{"formula": "BaGeO9Si3", "sg": "P-6c2", "xc": "r²SCAN", "phonon entropy at 50 K [J/(mol K)]": 17, "phonon entropy at 100 K [J/(mol K)]": 56, "phonon entropy at 200 K [J/(mol K)]": 143, "phonon entropy at 298 K [J/(mol K)]": 223, "phonon entropy at 600 K [J/(mol K)]": 409, "phonon entropy at 1000 K [J/(mol K)]": 571}